Computed values

fluornatrocoulsellite (Na₃CaMg₃AlF₁₄); r2SCAN; conventional cell volume (hexagonal axes, 66 atoms): 776.8 Å³
trigonal PbCd₂Te₃ in P3m1, #156; PET-OMat-S (machine-learned potential); unit cell volume: 240.8 Å³; number of formula units Z: 1